Nb3C2 in Fddd
functional: r2SCAN
average partial charge on niobium by Bader partitioning: 1.26 e
average partial charge on carbon by Bader partitioning: -1.89 e

IrNa2NiO4 in P2/m, No. 10
functional: r2SCAN+U
average partial charge on sodium by Bader partitioning: 0.87 e
average partial charge on nickel by Bader partitioning: 1.28 e
average partial charge on iridium by Bader partitioning: 1.64 e
average partial charge on oxygen by Bader partitioning: -1.17 e

Y4TlIn3 in P4/mmm
functional: r2SCAN
average partial charge on yttrium by Bader partitioning: 1.42 e
average partial charge on thallium by Bader partitioning: -1.43 e
average partial charge on indium by Bader partitioning: -1.41 e

LaP2 (lanthanum diphosphide) in Cc, No. 9
functional: r2SCAN
average partial charge on lanthanum by Bader partitioning: 1.70 e
average partial charge on phosphorus by Bader partitioning: -0.85 e

Au2NiAl in P4/mmm
functional: r2SCAN
average partial charge on gold by Bader partitioning: -1.02 e
average partial charge on nickel by Bader partitioning: 0.14 e
average partial charge on aluminum by Bader partitioning: 1.89 e

AsSb3Sr6 in P2_1/c, No. 14
functional: r2SCAN+rVV10
average partial charge on strontium by Bader partitioning: 1.40 e
average partial charge on antimony by Bader partitioning: -2.09 e
average partial charge on arsenic by Bader partitioning: -2.11 e

C9H11AlN2 in C2/m, No. 12
functional: r2SCAN+rVV10
average partial charge on nitrogen by Bader partitioning: -1.02 e
average partial charge on hydrogen by Bader partitioning: 0.02 e
average partial charge on aluminum by Bader partitioning: 2.43 e
average partial charge on carbon by Bader partitioning: -0.07 e

B2Ca3Ni7 in R-3m, No. 166
functional: r2SCAN
average partial charge on calcium by Bader partitioning: 1.28 e
average partial charge on nickel by Bader partitioning: -0.46 e
average partial charge on boron by Bader partitioning: -0.31 e